Computed values

r2SCAN+U predicts that KFeSi2O6 (P1) has a calculated density of 2.53 g/cm³. In the lab, KFeSi2O6 (Fe-leucite, pseudo-isometric, I41/a) shows a density of 2.59 g/cm³.
HSE06, on the structure from r2SCAN+rVV10, of the electrons alone, at long wavelengths gives ordered NaBr0.5Cl2.5 (C2/m) a birefringence Δn calculated with HSE06 of 0.816 and a HSE06 refractive index of 1.793.
r2SCAN+U predicts that LuMgV2O6 (P21) has a calculated density of 6.41 g/cm³ and an energy relative to competing phases of 48 meV/atom.
DFT (PBEsol) gives NiAuMgZn (P4/mmm) (1:1 superlattice) a D(E) averaged from about 0.4 eV below to about 0.4 eV above EF of 0.440 states/eV per atom.
DFT (PBEsol) predicts that YAlN2 (P3m1) (-1% biaxial strain in the (0001) plane) has a bulk modulus B0 of 143 GPa.
revPBE predicts that Na2ZnGe (Cmcm) (under +2.4% shear between [010] and [100]) (remark: doubtful) has a D(E) averaged from about 0.2 eV below to about 0.2 eV above EF of 0.082 states/eV per atom.
DFT (r2SCAN) gives ZnSc2O4 (Fd-3m) a volume per atom of 11.9 Å³ per atom.
DFT (r2SCAN) gives SrLa2O4 (Pm) a magnetic moment per atom of 0.00 Bohr magnetons per atom.